Simulation summary

We ran r2SCAN+rVV10 with HSE06 band edges on an interstitial H atom in Ba₃Sn₂P₄ (P2₁/c, no. 14) (in the growth that favours it most) and found that its formation energy with Fermi level at valence band top (charge +1) is 0.02 eV and its formation energy with Fermi level at valence band top (charge -1) is 2.23 eV.
When an Al-on-Mg substitution in antifluorite Mg₂Ge (Fm-3m, no. 225) (in the growth that favours it most) is calculated with r2SCAN with HSE06 band edges, the formation energy with Fermi level at valence band top (charge +1) is 0.04 eV and the formation energy with Fermi level at valence band top (charge 0) is 0.54 eV.
When an Al vacancy defect in Ca₁₁Al₁₄O₃₂ (C2, no. 5) (site 2a at 0 0.74 0, in the growth that favours it most) is calculated with r2SCAN with HSE06 band edges (remark: further charges may be stable), the formation energy with Fermi level at valence band top (charge +3) is 5.75 eV, the formation energy with Fermi level at valence band top (charge +1) is 5.59 eV, the formation energy with Fermi level at valence band top (charge 0) is 6.67 eV, the formation energy with Fermi level at valence band top (charge -1) is 8.47 eV, the formation energy with Fermi level at valence band top (charge -2) is 10.76 eV and the formation energy with Fermi level at valence band top (charge -3) is 14.59 eV.
When an Al-on-Si substitution in olivine-type Ca₂SiS₄ (in the growth that favours it most) is calculated with r2SCAN with HSE06 band edges, the formation energy with Fermi level at valence band top (charge +1) is 0.97 eV, the formation energy with Fermi level at valence band top (charge 0) is 1.19 eV and the formation energy with Fermi level at valence band top (charge -1) is 2.11 eV.
We ran r2SCAN+rVV10 with HSE06 band edges on an interstitial W atom in galena (PbS) (Fm-3m, no. 225) (in the growth that favours it most) (remark: further charges may be stable) and found that its formation energy with Fermi level at valence band top (charge +6) is 1.76 eV, its formation energy with Fermi level at valence band top (charge +5) is 1.83 eV, its formation energy with Fermi level at valence band top (charge +4) is 1.93 eV and its formation energy with Fermi level at valence band top (charge +3) is 2.63 eV.
When a Te vacancy defect in MgGeTeO₆ (P-31c, no. 163) (in equilibrium with the phases into which the crystal would decompose) is calculated with r2SCAN with HSE06 band edges (remark: further charges may be stable), the formation energy with Fermi level at valence band top (charge -2) is 16.28 eV, the formation energy with Fermi level at valence band top (charge -3) is 20.36 eV, the formation energy with Fermi level at valence band top (charge -4) is 24.98 eV, the formation energy with Fermi level at valence band top (charge -5) is 29.84 eV and the formation energy with Fermi level at valence band top (charge -6) is 34.99 eV.
When a Cd vacancy defect in Cu₂CdSnSe₂S₂ (Fmm2, no. 42) (in the growth that favours it most) is calculated with r2SCAN with HSE06 band edges, the formation energy with Fermi level at valence band top (charge 0) is 1.87 eV, the formation energy with Fermi level at valence band top (charge -1) is 1.96 eV and the formation energy with Fermi level at valence band top (charge -2) is 2.16 eV.
We ran r2SCAN with HSE06 band edges on N on O's site in Ga4TiO8 (C2/m) (site 4i at 0.35 0 0.54, in the growth that favours it most) and found that its formation energy with Fermi level at valence band top (charge +1) is 1.56 eV, its formation energy with Fermi level at valence band top (charge 0) is 2.77 eV and its formation energy with Fermi level at valence band top (charge -1) is 4.37 eV.
We ran r2SCAN with HSE06 band edges on an interstitial H atom in PoO₂ (Fm-3m, no. 225) (in the growth that favours it most) and found that its formation energy with Fermi level at valence band top (charge +1) is -1.03 eV and its formation energy with Fermi level at valence band top (charge -1) is 3.65 eV.
When Y vacancy in Y4C7 (P21/c) (site 4e at 0.12 0.04 0.38, in the growth that favours it most) is calculated with r2SCAN with HSE06 band edges, the formation energy with Fermi level at valence band top (charge 0) is 6.17 eV, the formation energy with Fermi level at valence band top (charge -1) is 6.17 eV, the formation energy with Fermi level at valence band top (charge -2) is 6.21 eV and the formation energy with Fermi level at valence band top (charge -3) is 6.28 eV.
We ran r2SCAN with HSE06 band edges on a P-on-S substitution in TlTaS₃ (Pnma, no. 62) (site 4c at 0.31 0.25 0.5, in the growth that favours it most) and found that its formation energy with Fermi level at valence band top (charge +3) is -0.15 eV, its formation energy with Fermi level at valence band top (charge +2) is 0.56 eV, its formation energy with Fermi level at valence band top (charge 0) is 2.50 eV and its formation energy with Fermi level at valence band top (charge -1) is 2.94 eV.
When a Sn-on-In substitution in ordered In₁.₅Ga₀.₅O₃ (Ia-3, no. 206) (in the growth that favours it most) is calculated with r2SCAN with HSE06 band edges (remark: further charges may be stable; Its formation energy is below zero at every Fermi level, so either the crystal takes up this defect in bulk, or a competing phase that would limit it isn't listed), the formation energy with Fermi level at valence band top (charge +1) is -2.97 eV and the formation energy with Fermi level at valence band top (charge 0) is -0.25 eV.
When a Cd self-interstitial in cubic CdTe (in the growth that favours it most) is calculated with r2SCAN+rVV10 with HSE06 band edges (remark: further charges may be stable), the formation energy with Fermi level at valence band top (charge +2) is -0.53 eV, the formation energy with Fermi level at valence band top (charge +1) is 0.66 eV and the formation energy with Fermi level at valence band top (charge 0) is 1.96 eV.
When a Sb-on-Sn substitution in kesterite AgCuZnSnSe₄ (in the growth that favours it most) is calculated with r2SCAN+rVV10 with HSE06 band edges, the formation energy with Fermi level at valence band top (charge +1) is 0.30 eV, the formation energy with Fermi level at valence band top (charge 0) is 0.77 eV and the formation energy with Fermi level at valence band top (charge -1) is 1.61 eV.
When a Sb-on-Sn substitution in ordered SnTe₀.₅S₁.₅ (C2/m, no. 12) (site 4g at 0 0.25 0, in the growth that favours it most) is calculated with r2SCAN+rVV10 with HSE06 band edges, the formation energy with Fermi level at valence band top (charge +1) is 0.09 eV, the formation energy with Fermi level at valence band top (charge 0) is 0.49 eV and the formation energy with Fermi level at valence band top (charge -1) is 1.08 eV.
When a P self-interstitial in ordered In₀.₈₇₅Ga₀.₁₂₅P (F-43m, no. 216) (in the growth that favours it most) is calculated with r2SCAN+rVV10 with HSE06 band edges, the formation energy with Fermi level at valence band top (charge +1) is 1.66 eV, the formation energy with Fermi level at valence band top (charge 0) is 2.40 eV and the formation energy with Fermi level at valence band top (charge -1) is 3.69 eV.